First-principles data

Na6PdCl8 (space group Fm-3m) by DFT-r2SCAN => total spin moment 0.00 μB per formula unit
NbNi3 (space group Pm-3m) by DFT-r2SCAN (remark: another spin order may be lower) => total spin moment 0.85 μB per formula unit